Simulation summary

r2SCAN+rVV10 gives P6_3/mmc Ho(10-10) on P-4m2 Ga2AsP(001) [zincblende (100)] (remark: this method failed a lab check: work of separation) a work of separation per unit area of 2.91 J/m2. r2SCAN+rVV10 gives Cmcm ZrSi2(021) on I4_1/amd Sn(100) a work of separation per unit area of 1.36 J/m2, a minimum atom–atom distance between film and substrate of 2.63 Å and a contact potential of 0.84 eV. r2SCAN+rVV10 gives Cmcm VB(010) on F-43m CdSe(110) (remark: this method failed a lab check: work of separation) a work of separation per unit area of 2.11 J/m2. r2SCAN+rVV10 predicts that C2/m Ga2O3(100) on P6_3mc InN(11-20) has a work of separation per unit area of 0.894 J/m2, a minimum atom–atom distance between film and substrate of 2.05 Å and an interface dipole potential of 0.335 eV. r2SCAN+rVV10 gives P-3m1 PdTe2(0001) on Fm-3m Rb2TeCl6(111) (remark: this method failed a lab check: work of separation) a work of separation per unit area of 0.239 J/m2. r2SCAN+rVV10 gives Fm-3m LaBi(100) on Fm-3m DyH2(111) a work of separation per unit area of 1.08 J/m2, a minimum atom–atom distance between film and substrate of 2.47 Å and a contact potential of 0.80 eV. r2SCAN+rVV10 gives Fm-3m RbI(110) on R-3m RbHoSe2(10-14) a work of separation per unit area of 0.271 J/m2, a minimum atom–atom distance between film and substrate of 3.27 Å and an interface dipole potential of -0.100 eV. r2SCAN+rVV10 predicts that Fm-3m LiF(100) on I4/mmm SnF4(001) has a work of separation per unit area of 0.204 J/m2, a minimum atom–atom distance between film and substrate of 2.21 Å and an interface dipole potential of 0.217 eV. r2SCAN+rVV10 predicts that La(111) on ScN(001) (rock salt structure) (remark: this method failed its lab check) has an interface separation energy of 1.51 J/m2, a work of adhesion Wad (at most 2γ_metal) of 1.51 J/m2 and a contact angle (CA) of 40 degrees. r2SCAN+rVV10 predicts that Im-3m Cr(110) on Fd-3m HfMo2(110) has a work of separation per unit area of 4.30 J/m2, a minimum atom–atom distance between film and substrate of 2.60 Å and a contact potential of 0.32 eV. r2SCAN+rVV10 gives Zn(0001) on Ti-ended TiB2(0001) (aluminium diboride structure) an interface separation energy of 3.65 J/m2, a work of adhesion Wad (at most 2γ_metal) of 1.15 J/m2, a contact angle (CA) of 0 degrees and an equilibrium interfacial distance d0 of 2.23 Å. r2SCAN+rVV10 predicts that Pm-3n Nb3Te(110) on P-6m2 WC(10-10) has a work of separation per unit area of 5.09 J/m2, a minimum atom–atom distance between film and substrate of 2.01 Å and a contact potential of -1.79 eV. r2SCAN+rVV10 gives C2/c SrGa4O7(110) on R-3m RbNdO2(10-14) a work of separation per unit area of 1.50 J/m2, a minimum atom–atom distance between film and substrate of 1.82 Å and an interface dipole potential of 1.58 eV. r2SCAN+rVV10 predicts that Cmc21 WP2(111) on P63/mmc Co(10-11) has a work of separation per unit area of 3.61 J/m2, a minimum atom–atom distance between film and substrate of 2.13 Å and a contact potential of -0.188 eV. r2SCAN+rVV10 predicts that Pm-3m YZn(100) on C2/c BiVO4(010) (remark: this method failed a lab check: work of separation) has a work of separation per unit area of 3.73 J/m2. r2SCAN+rVV10 gives Pnma LaBO3(101) on Pnma SrCO3(101) a work of separation per unit area of 1.60 J/m2, a minimum atom–atom distance between film and substrate of 2.50 Å and an interface dipole potential of 0.11 eV.